| Compound | Space group | Method | Energy above hull [meV/atom] | Cohesive energy [eV/atom] | States at Fermi level [per eV per atom] | Unenhanced Sommerfeld coefficient [mJ/(mol K²)] | Density [g/cm³] | Formation energy with spin-orbit coupling [eV/atom] |
|---|---|---|---|---|---|---|---|---|
| BaSn2Bi2 | R-3m | r2SCAN+rVV10 | 65 | 3.28 | 0.03 | 0.30 | 7.40 | -0.416 |